crystal  space group  system  functional  remark  result
Ca2MgBiAs  Cmc21  -  PET-OMAD-S (machine-learned potential)  -  shear modulus (Hill average) 26.24 GPa; Young's modulus (Hill average) 64.35 GPa; Poisson's ratio (Hill average) 0.226; longitudinal speed of sound in a polycrystal 3.944 km/s; transverse speed of sound in a polycrystal 2.346 km/s; elastic Debye temperature 257.6 K
Cs2BaCdBr6  No. 14  -  r2SCAN+rVV10  -  calculated least direct gap 4.23 eV
PdAuSn  No. 107  Cd replacing Au (CdAu), 1-in-9 replacement  r²SCAN  -  lattice constant a 3.586 Å; lattice constant c 8.575 Å; mean distance from the doped site to its 10 nearest neighbours 2.919 Å; change in volume per atom 0.426 %
K2FeP2S6  P21/c  -  r²SCAN  -  elastic constant (C46) 0.1 GPa
CsNdSe2  No. 166  -  HSE  -  net magnetic moment 0.75 μB per atom
MgZn5  No. 155  -  optPBE-vdW  -  volume 16.4 Å³ per atom
NiPt2O6  No. 162  evaluated at temperature T = 300 K  r2SCAN+U  -  median free path (heat carriers) 56 nm; median speed (heat carriers) 2.5 km/s; median lifetime (heat carriers) 22 ps
Cr4GeC2As  No. 187  (11-20) face, 5.9 Å thick layer  GGA-PBEsol  -  surface energy 2.26 J/m²
CsBiSe2  R3m  -  r2SCAN+rVV10  -  energy above hull 8 meV/atom; cohesive energy 3.10 eV/atom; density 6.19 g/cm³; formation energy with spin-orbit coupling -0.840 eV/atom
CaWS4  No. 88  -  optB88-vdW  -  calculated smallest direct gap 0.819 eV
GaAlNAs  P2221  (110) surface, 10.7 Å film  HSE  doubtful: it includes the strain energy of another functional's geometry  surface energy 0.30 J/m²
AgSiP  R3m  -  r²SCAN  -  field gradient Vzz (Ag) -23.5 ×10²¹ V/m²; field gradient's asymmetry (Ag) 0.00; field gradient Vzz (Si) -4.43 ×10²¹ V/m²; field gradient's asymmetry (Si) 0.00; field gradient Vzz (P) -2.50 ×10²¹ V/m²; field gradient's asymmetry (P) 0.00
CuSO4·5H2O  No. 2  -  r2SCANh  -  net magnetic moment 0.05 μB per atom
Cd3S2Te  No. 186  (10-10) face, 11.1 Å thick layer  r2SCAN+rVV10  -  surface energy 0.37 J/m²
FeIr4  No. 12  -3% equibiaxial strain in (001), other strain components zero  PBEsol+DMFT  -  calculated band gap 0.00 eV
Cu2Ga2Se3S  C2  -  HISS  -  volume 21.0 Å³ per atom